DFT results

hybrid DFT (HSE06) run on monoclinic LaTeO4F (C2/m) finished: a-axis lattice constant = 9.858 Å, cell parameter along the b axis = 7.670 Å, lattice parameter c = 7.266 Å
r2SCAN+rVV10 run on triclinic C12H8MnN2Se3Sn (P-1) finished: volume = 14 Å³/atom
r2SCAN+rVV10 run on a-Al–B–O (24.4 at.% Al, 15.6 at.% B and 60 at.% O) (remark: a learned potential made the glass) finished: harmonic phonon specific heat at 500 K = 1.09 J/g·K, harmonic phonon specific heat at 600 K = 1.16 J/g·K
r2SCAN + SOC run on rhombohedral bismuth magnesium selenide Bi2MgSe4 (R-3m), electrons as charge carriers (remark: The undoped crystal's own electrons and holes change the coefficient by 10 μV/K or more up to 10¹⁸ per cm³ at 600 K and up to 10¹⁹ at 900 K, and the second set's often at heavier doping and lower temperature too. Those values hang on the gap, and on giving electrons and holes the same relaxation time. r2SCAN usually makes a gap too narrow. HSE06 gives these bands a gap of 0.51 eV) finished: S (600 K, doping 1e+18 cm⁻³) = -345 uV/K, S (600 K, doping 1e+19 cm⁻³) = -210 uV/K, S (600 K, doping 1e+20 cm⁻³) = -77 uV/K